Q: What does PET-OMAD-S (machine-learned potential) give for BaLuIn2 [P4/mmm, tetragonal]?
A: The volume of the unit cell is 118.3 Å³ and the number of atoms in the cell is 4.